Formula; Symmetry; Theory; Result
TiC/In2AsP(110) interface; -; DFT-r2SCAN; interface energy 0.80 J/m²
RbFeZrS3; Cmcm; DFT-HSE06; calculated band gap 0.00 eV